Simulation summary

crystal; space group; case; method; electron density-of-states effective mass (HSE06) [m₀]
monoclinic zirconium molybdate; C2/c; -; HSE06 with spin-orbit coupling where it matters, at 300 K; 1.66
rhombohedral HgGa₂Si₆Se₂; R3̄m; carriers: electrons; HSE06 with spin-orbit coupling where it matters, at 300 K; 2.38
monoclinic Ba₂GeAs₂; P2₁/c; -; HSE06 with spin-orbit coupling where it matters, at 300 K; 1.70
monoclinic arsenic triselenide; C2/m; carriers: electrons; HSE06 with spin-orbit coupling where it matters, at 300 K; 0.65